Calculated properties

At the r2SCAN level, iron (Fe) (Fd-3m) shows a net magnetic moment μ of 2.71 μ_B/atom. When Fe (bcc, Im-3m) is measured, the saturation moment per atom is 2.2 μB.
According to PBEsol, CrCuS3Sr (P21/m) (moments aligned in the same direction) has a net magnetic moment μ of 0.50 μ_B/atom.
According to r2SCAN+rVV10, Pb2AcUS6 (R3) has a net magnetic moment μ of 0.00 μ_B/atom.
According to r2SCAN+U, BaLa2TiO5 (Immm) has a net magnetic moment μ of 0.00 μ_B/atom.
At the r2SCAN+U level, Co3O16Te2Ti3 (Cm) shows a net magnetic moment μ of 0.12 μ_B/atom.
According to r2SCAN, CoTi5 (Cmcm) has a net magnetic moment μ of 0.00 μ_B/atom.
At the BLYP level, Ag2GeNiSe4 (I-4) (FM state) shows a net magnetic moment μ of 0.10 μ_B/atom.
According to LDA, Co4CuNi6Ru (I4/mmm) has a net magnetic moment μ of 0.93 μ_B/atom.
At the HSE06 level, the CoNi3(100) surface (Imm2) (slab thickness = 3.7 Å) (remark: doubtful: the run may have ended in a false, metastable or unconverged electronic or spin state) shows a net magnetic moment μ of 1.20 μ_B/atom.
At the r2SCAN+rVV10 level, AgBaFTe (R-3m) shows a net magnetic moment μ of 0.00 μ_B/atom.
According to r2SCAN, Ba3MnN3 (P63/m) has a net magnetic moment μ of 0.00 μ_B/atom.
According to r2SCAN, FeHf7O32Zr8 (I-42m) (remark: the magnetic order is undecided) has a net magnetic moment μ of 0.08 μ_B/atom.
At the vdW-DF-C09 level, the CrF4Na2(010) surface (P21/c) (slab thickness = 9.4 Å) shows a net magnetic moment μ of 0.57 μ_B/atom.
At the r2SCAN level, diamond cubic silicon shows a net magnetic moment μ of 0.00 μ_B/atom.
At the r2SCAN+rVV10 level, Nb2AsSe (P-6m2) shows a net magnetic moment μ of 0.00 μ_B/atom.
At the PBEsol level, Co2NiPd6 (Fmmm) shows a net magnetic moment μ of 0.75 μ_B/atom.